First-principles data

compound, space group, case, functional, splitting of the conduction edge between the spins by G0W0 from HSE06 with spin-orbit coupling [eV], margin from the conduction edge up to the lowest empty d level by G0W0 from HSE06 with spin-orbit coupling [eV]
Ca3NbO6, P2_1, start: HSE06, spin-polarised G₀W₀@HSE06 (with r2SCAN+U's spin-orbit coupling added), 3.42, 3.39